DFT results

[r2SCAN+rVV10] RbKCl2 in Fm-3m: total spin moment = 0.00 μB/formula unit
[HSE06] LiNbO3-type FeInO3: total spin moment = 0.00 μB/formula unit
[r2SCAN] FeBeSi in P4/nmm: total spin moment = 0.00 μB/formula unit
[rSCAN] CrNi2 in Fmmm (remark: another spin order may be lower): total spin moment = 0.5 μB/formula unit